Computed values

r2SCAN+rVV10 predicts that C12H18N2S4 (space group P21/c) has a unit-cell volume of 706.3 Å³ and a number of formula units Z of 2.
DFT (r2SCAN) predicts that Nb2Ru (space group P-3m1) has a unit-cell volume of 49.08 Å³ and a number of formula units Z of 1.
DFT-PBEsol gives ZrSiO4 (space group I-4m2) a volume of the unit cell (Z = 2) of 136.6 Å³.
rigid-ion Morse (force field) predicts that rock-salt SrO has a cell volume V of 136.2 Å³ and a number of formula units Z of 4.
DFT-PBEsol gives Ta4MoC4 (space group I4/m) a unit cell volume of 210.7 Å³ and a number of formula units Z of 2.
DFT (r2SCAN) gives TaBSn2 (space group P3m1) a cell volume V of 83.78 Å³, a number of formula units Z of 1 and a volume per atom of 20.95 Å³.
hybrid DFT (HSE06) predicts that Fe2MnPd (space group Fm-3m) (remark: doubtful: the cells may be in different spin or electronic states, so their differences needn't come from the stated change) has a unit-cell volume (Z = 4) of 233.3 Å³ and a volume per atom of 14.58 Å³.
r2SCAN+rVV10 predicts that Sr4CoNi3Ga8 (space group Cm) has a unit cell volume (Z = 2) of 631.3 Å³.
r2SCAN+D3(BJ) gives InAl3N2As2 (space group Cm) a cell volume (16 atoms) of 265.0 Å³.
PBE+D3(BJ) predicts that ordered WS1.5Te0.5 (space group P3m1) has a cell volume of 113.4 Å³ and a number of atoms in the cell of 6.
r2SCANh gives AgIn8GaAl6O24 (space group Amm2) a unit cell volume (80 atoms) of 887.2 Å³.
DFT (LDA) gives CsK2Br3 (space group P-3m1) a unit cell volume of 210.4 Å³ and a number of atoms in the cell of 6.